crystal	space group	functional	visible light transmission (VLT) at 10 nm film thickness [%]	Q_LSP (−ε′/ε″) at 633 nm	reflectivity at 633 nm [%]	polarization-dependent reflectance difference (633 nm) [points]	avg. imaginary dielectric constant from band-to-band transitions (800–2500 nm)	average C_abs/V of a small sphere in water (λ = 700–1350 nm) [μm² per μm³]
Sc4Si3	I-43d	r2SCAN	27	0.00	49	0	33.1	4.9